Computed values

compound & method & remark & vibrational entropy S$_{vib}$ at 300 K [k_B per atom] & ZPVE [meV atom⁻¹] \\
\hline
amorphous SiN$_{0.852}$ (2.952 g/cm3) & r2SCAN+rVV10 & a learned potential made the glass & 1.41 & 100 \\
amorphous BN (atomic ratio B:N = 59:41, 3.486 g/cm3) & r2SCAN+rVV10 & a learned potential made the glass; the glass is under strong stress & 0.517 & 158 \\
FeGaP glass (atomic ratio Fe:Ga:P = 69:19:12) & r2SCAN & a learned potential made the glass; some cells are partly ordered & 3.64 & 37.1 \\
amorphous Zn55Sn30In15 oxide & r2SCAN+rVV10 & a learned potential made the glass & 2.67 & 61.7 \\
amorphous Sn$_{19.1}$Zn$_{6.8}$In$_{6.4}$Ga$_{5.3}$O$_{62.5}$ & r2SCAN+rVV10 & a learned potential made the glass & 2.48 & 66.2 \\
amorphous Fe68B27Al5 & r2SCAN & a learned potential made the glass & 2.77 & 54.4 \\
amorphous Si$_{31.9}$Zr$_{3.5}$O$_{51.6}$N$_{12.9}$ & r2SCAN+rVV10 & a learned potential made the glass & 1.64 & 102 \\
amorphous Zr46Sc22Hf18Al14 oxide & r2SCAN+rVV10 & a learned potential made the glass & 2.18 & 71.0 \\
amorphous Ga$_{26.4}$In$_{11}$Zn$_{3.3}$O$_{59.3}$ & r2SCAN+rVV10 & a learned potential made the glass & 2.45 & 67.2 \\
amorphous C43Si36H21 at 2.476 g/cm³ & r2SCAN+rVV10 & a learned potential made the glass & 1.038 & 142 \\
amorphous GeSbTe (atomic ratio Ge:Sb:Te = 34:12:54) & r2SCAN+rVV10 & a learned potential made the glass & 5.68 & 19.6 \\
amorphous Hf$_{25.1}$Mg$_{12.4}$O$_{62.5}$ & r2SCAN+rVV10 & a learned potential made the glass & 2.32 & 68.6 \\
amorphous W40Ni25P25Si10 & r2SCAN & a learned potential made the glass & 3.58 & 39.9 \\
amorphous Ge$_{18.7}$Ti$_{14.7}$O$_{66.7}$ & r2SCAN+rVV10 & a learned potential made the glass & 2.20 & 77.6 \\
amorphous GeTeSe (atomic ratio Ge:Te:Se = 19:26:55) & r2SCAN+rVV10 & a learned potential made the glass & 5.27 & 24.7 \\
amorphous In8Se56S36 & r2SCAN+rVV10 & a learned potential made the glass & 4.85 & 30.3 \\